Computed values

C18H10Cl2O2Se2 (space group P21/c, monoclinic) was studied in r²SCAN+D4, where its electron band mass equals 2.15 m_e.
AlPSSe3 (space group P1, triclinic) was studied in HSE06, where its electron band mass equals 0.68 m_e.
gadolinium copper silver oxide (Gd3Cu2AgO6) (space group C2/m, monoclinic) was studied in r2SCAN, where its electron band mass equals 0.66 m_e.
Within HSE06, sodium silver thallium fluoride (Na2AgTlF6) (space group R3, rhombohedral) is found to have an electron band mass of 0.60 m_e.